Calculated properties

B2 NiAl (space group Pm$\bar{3}$m); PET-OMAD-S (machine-learned potential); mean linear thermal expansion coefficient at 300 K: 14.06 10⁻⁶/K; mean Grüneisen parameter at 300 K: 2.074; heat capacity at constant pressure at 300 K: 45.90 J/(mol K); entropy at 298.15 K: 52.90 J/(mol K); vs measured: linear thermal expansion coefficient = 15.1 10⁻⁶/K (B2 (CsCl type)), heat capacity = 10.984 cal/(mol K) (298 K), standard entropy = 12.93 cal/(mol K) (CsCl type, 298 K)
full-Heusler Ru$_{2}$VSi; r²SCAN, harmonic; ratio of the lowest phonon gap's upper edge to its lower (1 if there is no gap) by r2SCAN: 1.03; zero-point energy by r2SCAN: 43.1 meV per atom; vibrational entropy at 298 K by r2SCAN: 99.2 J/(mol K)
Y5Ag3 (space group P4/mmm); r2SCAN meta-GGA; energy above hull: 20 meV/atom; cohesive energy: 3.88 eV/atom; states at Fermi level: 0.62 per eV per atom; unenhanced Sommerfeld coefficient: 11.68 mJ/(mol K²); density: 6.06 g/cm³
HfCuSiAs (space group P4/nmm); r2SCAN meta-GGA; specific heat at 300 K: 0.274 J/(g K); electrons part of heat capacity: 0.4 J/(mol K)
Sc$_{4}$PNS$_{2}$ (space group P2/m); r2SCAN meta-GGA; energy above hull: 107 meV/atom; cohesive energy: 5.73 eV/atom; states at Fermi level: 0.34 per eV per atom; unenhanced Sommerfeld coefficient: 6.40 mJ/(mol K²); density: 3.66 g/cm³
VNiB (space group Pnma), double counting: fixed, bands: pbesol, kelvin: 600; PBEsol+DMFT at 600 K with a fixed double counting; magnetic ions' share of the states at the poorer edge of the gap by DMFT, taken as 0 if there is no gap or a wide band sets it: 0.00 %; electronic heat capacity coefficient by DMFT: 1.5 mJ/(mol K²)
La$_{2}$Al$_{2}$Sn$_{3}$ (space group C2/m); r²SCAN, quasi-harmonic to first order, at constant pressure, with the electrons' part, if any; heat capacity at constant pressure at 300 K by r2SCAN: 172.2 J/(mol K)
Ni$_{8}$Pt$_{3}$Ga (space group Cm); r2SCAN meta-GGA; energy above hull: 67 meV/atom; cohesive energy: 4.88 eV/atom; states at Fermi level: 0.82 per eV per atom; unenhanced Sommerfeld coefficient: 23.3 mJ/(mol K²); density: 12.8 g/cm³; formation energy with spin-orbit coupling: -0.119 eV/atom
Ni$_{3}$Au$_{4}$ (space group I4/mmm), -2.4% axial strain in the [100] direction; PBEsol+DMFT; electronic heat capacity coefficient γ: 36.855 mJ/(mol K²)
Sr$_{5}$Ga$_{6}$O$_{14}$ (space group P2$_{1}$/c); r2SCAN meta-GGA; vibrational entropy (50 K): 50 J/(mol K); vibrational entropy (100 K): 165 J/(mol K); vibrational entropy (200 K): 388 J/(mol K); vibrational entropy (298 K): 568 J/(mol K); vibrational entropy (600 K): 948 J/(mol K); vibrational entropy (1000 K): 1252 J/(mol K)
RbCuHfSe$_{2}$S (space group Cmcm); r2SCAN meta-GGA; isochoric heat capacity (50 K): 60.6 J/(mol K); isochoric heat capacity (100 K): 105.6 J/(mol K); isochoric heat capacity (200 K): 135.0 J/(mol K); isochoric heat capacity (298 K): 142.8 J/(mol K); isochoric heat capacity (600 K): 147.6 J/(mol K); isochoric heat capacity (1000 K): 148.8 J/(mol K)
Zr$_{2}$PdGa (space group P4/mmm); r2SCAN meta-GGA; energy above hull: 119 meV/atom; cohesive energy: 5.16 eV/atom; states at Fermi level: 0.89 per eV per atom; unenhanced Sommerfeld coefficient: 8.40 mJ/(mol K²); density: 8.08 g/cm³
TiGa$_{2}$ (001) surface (space group I4$_{1}$/amd), 6.0 Å slab; PBEsol+DMFT; electronic heat capacity coefficient γ: 3.654 mJ/(mol K²)
HfRhPtMg (space group I-4m2); PBEsol+DMFT; electronic heat capacity coefficient γ: 3.148 mJ/(mol K²)
La2Pt4BiSb3 (space group P-4m2); r2SCAN meta-GGA; energy above hull: 50 meV/atom; cohesive energy: 4.96 eV/atom; states at Fermi level: 0.35 per eV per atom; unenhanced Sommerfeld coefficient: 8.2 mJ/(mol K²); density: 11.52 g/cm³; formation energy with spin-orbit coupling: -0.869 eV/atom
Sr3BiSe4 (space group I4/mmm); r²SCAN+rVV10; energy above hull: 79 meV/atom; cohesive energy: 4.20 eV/atom; states at Fermi level: 0.11 per eV per atom; unenhanced Sommerfeld coefficient: 2.16 mJ/(mol K²); density: 5.45 g/cm³; formation energy with spin-orbit coupling: -1.823 eV/atom
TlMn3S5 (space group P-1); r2SCAN meta-GGA; energy above hull: 0.0 meV/atom; cohesive energy: 3.79 eV/atom; states at Fermi level: 0.12 per eV per atom; unenhanced Sommerfeld coefficient: 2.61 mJ/(mol K²); density: 4.89 g/cm³; formation energy with spin-orbit coupling: -0.823 eV/atom
Mg$_{4}$RhGa (space group I4/mcm); r2SCAN meta-GGA; energy above hull: 66 meV/atom; cohesive energy: 2.82 eV/atom; states at Fermi level: 0.33 per eV per atom; unenhanced Sommerfeld coefficient: 4.68 mJ/(mol K²); density: 3.89 g/cm³
Ca$_{2}$Ir$_{2}$Sn$_{2}$B (space group C2/m); r2SCAN meta-GGA; energy above hull: 38 meV/atom; cohesive energy: 5.11 eV/atom; states at Fermi level: 0.31 per eV per atom; unenhanced Sommerfeld coefficient: 5.11 mJ/(mol K²); density: 7.90 g/cm³; formation energy with spin-orbit coupling: -0.654 eV/atom
Cu$_{3}$NbSeS$_{3}$ (space group R3m); r2SCAN meta-GGA; vibrational entropy (50 K): 28.8 J/(mol K); vibrational entropy (100 K): 85.6 J/(mol K); vibrational entropy (200 K): 183.2 J/(mol K); vibrational entropy (298 K): 252.0 J/(mol K); vibrational entropy (600 K): 384.8 J/(mol K); vibrational entropy (1000 K): 484.8 J/(mol K)
Hf$_{3}$CuSi$_{3}$ (space group C2/m); r2SCAN meta-GGA; energy above hull: 9 meV/atom; cohesive energy: 6.05 eV/atom; states at Fermi level: 0.33 per eV per atom; unenhanced Sommerfeld coefficient: 5.39 mJ/(mol K²); density: 10.07 g/cm³; formation energy with spin-orbit coupling: -0.764 eV/atom
SrGeO$_{2}$ (space group Pbcm); PET-MAD, harmonic, on a structure that the potential relaxed and DFT didn't; ratio of the lowest phonon gap's upper edge to its lower (1 if there is no gap) by a learned potential: 1.03; zero-point energy by a learned potential: 51.5 meV per atom; vibrational entropy at 298 K by a learned potential: 103.2 J/(mol K)
cubic ZrAl$_{3}$, spin-orbit: if heavy; r²SCAN with the coupling to phonons; Sommerfeld coefficient γ in r2SCAN, with any correction for spin-orbit coupling: 5.30 mJ/(mol K²); vs measured: ZrAl3 (tetragonal, I4/mmm): Sommerfeld coefficient = 2.7 mJ/(mol K²)
CaLa$_{2}$TiO$_{6}$ (space group P2$_{1}$/c); r2SCAN meta-GGA; isochoric heat capacity (50 K): 36 J/(mol K); isochoric heat capacity (100 K): 90 J/(mol K); isochoric heat capacity (200 K): 167 J/(mol K); isochoric heat capacity (298 K): 203 J/(mol K); isochoric heat capacity (600 K): 236 J/(mol K); isochoric heat capacity (1000 K): 244 J/(mol K)